Simulation summary

1. Ni15RhAl4 [P4/mmm]: r2SCAN Drude plasma frequency 3.40 eV, RMS Fermi velocity 2.64 ×10⁵ m/s, ρ·λ 13.3 ×10⁻¹⁶ Ω m², minimum plasma energy ħω_p 2.68 eV, Drude plasma energy (maximum over directions) 3.71 eV, best-axis ρλ 11.3 ×10⁻¹⁶ Ω m²
2. TlCo2Br6 [C2/c]: r2SCAN+U+rVV10 E_hull 97 meV atom⁻¹, mass density 4.83 g/cm^3, DFT+SOC formation energy -0.578 eV/atom